DFT results

PaCoAu (Cmcm) was studied in r2SCAN meta-GGA, where its volume equals 18.2 Å³ per atom.
InLaS2 (R-3m) was studied in MACE-MPA-0 (machine-learned potential), where its volume equals 28.1 Å³ per atom.
Within DFT (PBEsol), Ag4SeS (R-3m) is found to have a volume of 19.0 Å³ per atom.
Within r2SCAN+rVV10, the random-alloy phase of Ag0.375Cu0.625InSe2 (I-42d) is found to have a volume of 25.4 Å³ per atom.